With r2SCAN meta-GGA, we obtain for the (11-2) surface of TaW [Cm] (ending in TaW over TaW) an average surface energy of the two slab faces of 3.06 J m-2 and an average isotropic surface stress (positive = tensile) of 4.0 N/m. Calculations on the (001) surface of ZnInGeAs3 [Cm] (ending in half a plane of Zn over As) with r²SCAN+rVV10 yield an average surface energy of the two slab faces of 1.02 J m-2 and an average isotropic surface stress (positive = tensile) of 0.6 N/m. Calculations on Sr₄V₃O₁₀ (103) [I4/mmm] (VO-terminated, with SrO beneath and, on the other side, SrO-terminated, with O beneath) with r2SCAN meta-GGA yield an average surface energy of the two slab faces of 1.44 J m-2 and an average isotropic surface stress (positive = tensile) of 0.9 N/m. With r²SCAN+rVV10, we obtain for CdIn₄Sb₄Se (101̄1) [R3m] (terminated by half a plane of Sb, with In and Se beneath and, on the other side, terminated by half a plane of Sb, with In, Sb and In beneath) an average surface energy of the two slab faces of 0.67 J m-2 and an average isotropic surface stress (positive = tensile) of 0.6 N/m. Calculations on SrNi₂Ge (101̄0) [P6₃/mmc] (SrNi₂-terminated, with SrNi₂ beneath and, on the other side, terminated by 2 Ge, with SrNi₂ beneath) with r2SCAN meta-GGA yield an average surface energy of the two slab faces of 1.41 J m-2 and an average isotropic surface stress (positive = tensile) of 0.0 N/m. With r2SCAN meta-GGA, we obtain for RhAuIn₄ (100) [P4/mmm] (RhIn₂-terminated, with AuIn₂ beneath and, on the other side, AuIn₂-terminated, with RhIn₂ beneath) an average surface energy of the two slab faces of 0.89 J m-2 and an average isotropic surface stress (positive = tensile) of 0.9 N/m. Calculations on Cd₄Te₃S (010) [Pmm2] (CdTe-terminated, with CdTe and CdS beneath and, on the other side, CdTe-terminated, with CdS beneath) with r²SCAN+rVV10 yield an average surface energy of the two slab faces of 0.38 J m-2 and an average isotropic surface stress (positive = tensile) of 0.5 N/m. Calculations on Sc₅SiS₅ (001) [C2/m] (ScS-terminated, with Sc beneath and, on the other side, S-terminated, with ScS beneath) with r2SCAN meta-GGA yield an average surface energy of the two slab faces of 0.97 J m-2 and an average isotropic surface stress (positive = tensile) of 0.2 N/m.